Calculated properties

According to MACE-MPA-0 (machine-learned potential), LiRuO₃ (P2₁/m) (remark: doubtful: it relaxed to a cell whose proportions differ from the given one's by over 8%) has a conventional cell volume of 126.0 Å³, a number of formula units Z of 2 and a volume per atom of 12.60 Å³.
According to PET-OMat-S (machine-learned potential), Fe₂AsSb (Amm2) has a unit cell volume of 379.8 Å³ and a number of formula units Z of 6.
At the DFT (r2SCAN) level, AcPdBi (F4̄3m) shows a unit cell volume of 360.2 Å³ and a number of formula units Z of 4.
At the DFT (r2SCAN) level, CdZn₂STe₂ (C222) shows a unit cell volume of 296.7 Å³ and a number of formula units Z of 2.